{"formula": "AcMnOsGe2", "sg": "No. 119", "xc": "DFT-r2SCAN", "μ0M [T]": 0.32, "P(EF) [%]": 46}
{"formula": "Ti2MnNiRh2Al2", "sg": "No. 115", "xc": "DFT-r2SCAN", "μ0M [T]": 0.028, "P(EF) [%]": -4}
{"formula": "Ni4Pt2Ge", "sg": "No. 1", "xc": "DFT-r2SCAN", "μ0M [T]": 0.33, "P(EF) [%]": -52}
{"formula": "ordered TaTe0.5Se1.5", "sg": "No. 187", "xc": "r2SCAN+rVV10", "μ0M [T]": 0.13, "P(EF) [%]": -28}